Computed values

Q: What does DFT-r2SCAN give for phenakite-type Be2GeO4?
A: The field gradient Vzz (Ge) is 2.60 ×10²¹ V/m², the field gradient's asymmetry (Ge) is 0.55, the quadrupole coupling size (Ge) is 12.3 MHz and the highest NQR line (Ge) is 2.00 MHz.

Q: What does DFT-r2SCAN give for Sr3Mg4Pt4 [Immm]?
A: The permittivity at 633 nm (ε1) is -5.7 and the permittivity at 633 nm (ε2) is 15.

Q: What does DFT-PBEsol give for ZnWS4 [P2/c]?
A: The volume is 20.4 Å³ per atom.

Task: estimate the TASK result for a vanadium atom occupying a Sb lattice site (site 2 of 2) in GST-124 (GeSb2Te4) [R3m] (1 of 8 replaced) (remark: doubtful: the moment doesn't fit the electron count, so bands are partly filled on this k-mesh).
Answer: net spin moment of the cell 2.223 μB and largest spin moment on one atom 2.532 μB

Task: estimate the DFT-HSE06 result for a Fe atom occupying a vanadium lattice site (Fe_V) in Ag3VSe3S [R3m].
Answer: transition level above valence band (0/-1) 0.36 eV, transition level below conduction band (0/-1) 1.19 eV, transition level above valence band (-1/-2) 1.04 eV and transition level below conduction band (-1/-2) 0.51 eV

Q: What does DFT-r2SCAN give for Ti2Fe [Cmcm]?
A: The mean Bader charge (Ti) is 0.81 e and the mean Bader charge (Fe) is -1.61 e.

Q: What does DFT (LDA) give for Mo7Al [Fm-3m]?
A: The calculated band gap is 0.00 eV.

Task: estimate the DFT-r2SCAN result for Na4Zr2Ge3O12 [R-3c].
Answer: bulk over shear modulus 1.85, longitudinal sound speed 6.44 km/s, transverse sound speed 3.61 km/s, mean sound speed 4.02 km/s, Debye temperature 498 K and minimum lattice thermal conductivity 1.3 W/(m K)

Q: What does DFT-PBEsol give for N substituting for O (next to 1 Ge and 2 Zr) in Zr2TiGeO8 [Cmmm] (1 in 32)?
A: The net spin moment of the cell is 1 μB and the largest spin moment on one atom is 0.578 μB.

Q: What does r2SCAN+rVV10 give for the CoSi2(110)–Na(110) interface?
A: The work of separation is 1.56 J/m², the work of adhesion (at most twice the metal's surface energy) is 0.53 J/m², the contact angle is 0 degrees and the spacing is 2.16 Å.

Q: What does DFT-PBEsol give for LaAgPdIn [R3m]?
A: The lowest optical phonon at the zone centre (negative if imaginary) is 47.11 cm⁻¹, the resistivity from phonons at 300 K (in the basal plane) is 54.24 μΩ cm, the resistivity from phonons at 300 K (along c) is 193.7 μΩ cm, the electron-phonon coupling constant λ is 1.606 and the electrons' mean free path at 300 K is 2.160 nm.

Task: estimate the DFT-r2SCAN result for Pd14CuSi [Amm2].
Answer: electrons per atom (filled shells, Pd 4d) 9.3, band centre from the Fermi level (filled shells, Pd 4d) -2.57 eV, electrons per atom (filled shells, Cu 3d) 9.8, band centre from the Fermi level (filled shells, Cu 3d) -2.10 eV, electrons per atom (filled shells, Si 3p) 2.5 and band centre from the Fermi level (filled shells, Si 3p) -4.63 eV